{"compound": "ZnMgLi2Sb2", "space_group": "P-4m2", "method": "PET-OMat-S (machine-learned potential)", "unit cell volume [Å³]": 140.1, "number of formula units Z": 1, "volume per atom [Å³]": 23.35}
{"compound": "SnIn2Pd6Sb", "space_group": "P-6m2", "method": "DFT-PBEsol", "unit cell volume [Å³]": 184.5, "number of atoms in the cell": 10}
{"compound": "ZnCo2Sc", "space_group": "Cmcm", "method": "BEEF-vdW", "remark": "doubtful", "unit cell volume [Å³]": 216.0, "number of formula units Z": 4}
{"compound": "AgCd", "space_group": "Pm-3m", "method": "DFT-PBEsol", "unit cell volume (Z = 1) [Å³]": 36.16, "volume per atom [Å³]": 18.08}
{"compound": "Ti7La4Pb4O24", "space_group": "I4/mmm", "method": "r²SCANh", "unit cell volume [Å³]": 1009, "number of atoms in the cell": 78}
{"compound": "In2GeHfO7", "space_group": "Cm", "method": "DFT-PBE", "unit cell volume (Z = 2) [Å³]": 319.0}
{"compound": "AlMg3La2", "space_group": "R-3m", "method": "DFT-r2SCAN", "unit cell volume (hexagonal axes) [Å³]": 476.1, "number of atoms in the cell": 18}
{"compound": "ZrRh2Pd", "space_group": "P4/mmm", "method": "LAK", "unit cell volume (4 atoms) [Å³]": 65.35}
{"compound": "rock-salt TiN", "space_group": "Fm-3m", "method": "DFT-PBE", "unit cell volume (8 atoms) [Å³]": 76.91}
{"compound": "AgLuKFrCl6", "space_group": "F-43m", "method": "PET-MAD-S 1.6 (machine-learned potential)", "unit cell volume (Z = 4) [Å³]": 1177}
{"compound": "B2 NiSi", "space_group": "Pm-3m", "method": "DFT-r2SCAN", "unit cell volume [Å³]": 21.99, "number of atoms in the cell": 2}
{"compound": "ReCaRa2O6", "space_group": "Fm-3m", "method": "DFT-r2SCAN", "unit cell volume (Z = 4) [Å³]": 608.0}
{"compound": "Hg3MgSeTe3", "space_group": "Amm2", "method": "optPBE-vdW", "unit cell volume [Å³]": 561.6, "number of formula units Z": 2}
{"compound": "AlB4P5", "space_group": "Cm", "method": "GFN1-xTB (tight binding)", "unit cell volume (Z = 2) [Å³]": 273.4}
{"compound": "C17H14Cl2N2O2", "space_group": "P-1", "method": "r²SCAN+rVV10", "unit cell volume [Å³]": 726.7, "number of atoms in the cell": 74}
{"compound": "BiSc4TeSeS", "space_group": "P2/m", "method": "DFT-r2SCAN", "unit cell volume (Z = 1) [Å³]": 179.4}